Crystal, Theory, Remark, Result
a-GaGeSe (atomic ratio Ga:Ge:Se = 10:15:75), r²SCAN+rVV10, a learned potential made the glass, harmonic specific heat at 100 K 0.221 J g⁻¹ K⁻¹; harmonic specific heat at 150 K 0.265 J g⁻¹ K⁻¹; harmonic specific heat at 200 K 0.287 J g⁻¹ K⁻¹; harmonic specific heat at 250 K 0.299 J g⁻¹ K⁻¹; harmonic specific heat at room temperature 0.306 J g⁻¹ K⁻¹; harmonic specific heat at 400 K 0.313 J g⁻¹ K⁻¹
"a-Hf–Al–Si–Ti–O (20 at.% Hf, 10.9 at.% Al, 2.1 at.% Si, 2.1 at.% Ti and 64.9 at.% O)", r²SCAN+rVV10, a learned potential made the glass, harmonic specific heat at 500 K 0.427 J g⁻¹ K⁻¹; harmonic specific heat at 600 K 0.445 J g⁻¹ K⁻¹